First-principles data

PbSSe3Zn3 (Pmm2, no. 25) was studied in PET-OMat-S (machine-learned potential), where its lowest zone-center optical phonon frequency (negative if imaginary) equals 24.19 cm^-1.